(NH4)2V(NH3)Cl5 (Pnma, orthorhombic) / r²SCAN+U+rVV10 / electric field gradient Vzz at V -7.68 ×10²¹ V/m² / electric field gradient asymmetry η at the vanadium nucleus 0.28 / magnitude of CQ(V) 9.66 MHz / position of the highest-frequency peak in the vanadium NQR spectrum 2.05 MHz
SrSi7P10 (P1, triclinic) / r2SCAN meta-GGA / electric field gradient Vzz at Sr -2.71 ×10²¹ V/m² / electric field gradient asymmetry η at the strontium nucleus 0.70 / magnitude of CQ(Sr) 20.0 MHz / position of the highest-frequency peak in the strontium NQR spectrum 3.19 MHz
CsNaNbOF5 (Pbcn, orthorhombic) / r2SCAN meta-GGA / electric field gradient Vzz at Na -0.47 ×10²¹ V/m² / electric field gradient asymmetry η at the sodium nucleus 0.56 / magnitude of CQ(Na) 1.19 MHz / position of the highest-frequency peak in the sodium NQR spectrum 0.628 MHz / electric field gradient Vzz at Nb -11.7 ×10²¹ V/m² / electric field gradient asymmetry η at the niobium nucleus 0.16
LaRh3Bi2 (P21/m, monoclinic) / r2SCAN meta-GGA / electric field gradient Vzz at La -2.61 ×10²¹ V/m² / electric field gradient asymmetry η at the lanthanum nucleus 0.65 / magnitude of CQ(La) 13.0 MHz / position of the highest-frequency peak in the lanthanum NQR spectrum 2.66 MHz
Sc3Ni2Al (Fd-3m, cubic) / r2SCAN meta-GGA / electric field gradient Vzz at Sc 3.22 ×10²¹ V/m² / electric field gradient asymmetry η at the scandium nucleus 0.69 / magnitude of CQ(Sc) 17.1 MHz / position of the highest-frequency peak in the scandium NQR spectrum 3.49 MHz / electric field gradient Vzz at Ni 0.74 ×10²¹ V/m² / electric field gradient asymmetry η at the nickel nucleus 0.00
RbNaMoO4 (P21/m, monoclinic) / r2SCAN meta-GGA / electric field gradient Vzz at Rb -5.29 ×10²¹ V/m² / electric field gradient asymmetry η at the rubidium nucleus 0.34 / magnitude of CQ(Rb) 17.1 MHz / position of the highest-frequency peak in the rubidium NQR spectrum 8.71 MHz / electric field gradient Vzz at Na 0.48 ×10²¹ V/m² / electric field gradient asymmetry η at the sodium nucleus 0.49
LaAu2F8 (I422, tetragonal) / r2SCAN meta-GGA / electric field gradient Vzz at La 4.29 ×10²¹ V/m² / electric field gradient asymmetry η at the lanthanum nucleus 0.00 / magnitude of CQ(La) 21.4 MHz / position of the highest-frequency peak in the lanthanum NQR spectrum 4.58 MHz / electric field gradient Vzz at F 16.9 ×10²¹ V/m² / electric field gradient asymmetry η at the fluorine nucleus 0.08
WMoC (P21/c, monoclinic) / r2SCAN meta-GGA / electric field gradient Vzz at C -0.31 ×10²¹ V/m² / electric field gradient asymmetry η at the carbon nucleus 0.91
YScAg2 (P4/mmm, tetragonal) / r2SCAN meta-GGA / electric field gradient Vzz at Y 1.66 ×10²¹ V/m² / electric field gradient asymmetry η at the yttrium nucleus 0.00 / electric field gradient Vzz at Sc -0.41 ×10²¹ V/m² / electric field gradient asymmetry η at the scandium nucleus 0.00 / magnitude of CQ(Sc) 2.17 MHz / position of the highest-frequency peak in the scandium NQR spectrum 0.466 MHz
KBaInBr6 (P-31c, trigonal) / r²SCAN+rVV10 / electric field gradient Vzz at K 0.45 ×10²¹ V/m² / electric field gradient asymmetry η at the potassium nucleus 0.00 / magnitude of CQ(K) 0.656 MHz / position of the highest-frequency peak in the potassium NQR spectrum 0.328 MHz / electric field gradient Vzz at Ba 6.47 ×10²¹ V/m² / electric field gradient asymmetry η at the barium nucleus 0.00
RbY(SeO3)2 (Pnma, orthorhombic) / r2SCAN meta-GGA / electric field gradient Vzz at Rb 4.19 ×10²¹ V/m² / electric field gradient asymmetry η at the rubidium nucleus 0.12 / magnitude of CQ(Rb) 13.5 MHz / position of the highest-frequency peak in the rubidium NQR spectrum 6.77 MHz / electric field gradient Vzz at Y 1.28 ×10²¹ V/m² / electric field gradient asymmetry η at the yttrium nucleus 0.18
Ba2Sc2Bi2S (I4/mmm) / r²SCAN+rVV10 / electric field gradient Vzz at Ba -4.03 ×10²¹ V/m² / electric field gradient asymmetry η at the barium nucleus 0.00 / magnitude of CQ(Ba) 23.0 MHz / position of the highest-frequency peak in the barium NQR spectrum 11.5 MHz / electric field gradient Vzz at Sc -5.43 ×10²¹ V/m² / electric field gradient asymmetry η at the scandium nucleus 0.42
MgZrAu (P63/mmc, hexagonal) / r2SCAN meta-GGA / electric field gradient Vzz at Mg -0.16 ×10²¹ V/m² / electric field gradient asymmetry η at the magnesium nucleus 0.00 / magnitude of CQ(Mg) 0.780 MHz / position of the highest-frequency peak in the magnesium NQR spectrum 0.234 MHz / electric field gradient asymmetry η at the zirconium nucleus 0.00
ordered Zr3In0.75Al0.25 (P4/mmm, tetragonal) / r2SCAN meta-GGA / electric field gradient Vzz at Al -0.29 ×10²¹ V/m² / electric field gradient asymmetry η at the aluminum nucleus 0.00 / magnitude of CQ(Al) 1.02 MHz / position of the highest-frequency peak in the aluminum NQR spectrum 0.305 MHz
SrRuZn3 (C2/m, monoclinic) / r2SCAN meta-GGA / electric field gradient Vzz at Sr 5.99 ×10²¹ V/m² / electric field gradient asymmetry η at the strontium nucleus 0.01 / magnitude of CQ(Sr) 44.2 MHz / position of the highest-frequency peak in the strontium NQR spectrum 7.36 MHz / electric field gradient Vzz at Ru 3.81 ×10²¹ V/m² / electric field gradient asymmetry η at the ruthenium nucleus 0.81
CuMn2S4 (Fd-3m, cubic) / r2SCAN meta-GGA / electric field gradient Vzz at Cu 0.00 ×10²¹ V/m² / electric field gradient Vzz at Mn -0.13 ×10²¹ V/m² / electric field gradient asymmetry η at the manganese nucleus 0.00 / magnitude of CQ(Mn) 1.00 MHz / position of the highest-frequency peak in the manganese NQR spectrum 0.301 MHz / electric field gradient Vzz at S 0.76 ×10²¹ V/m²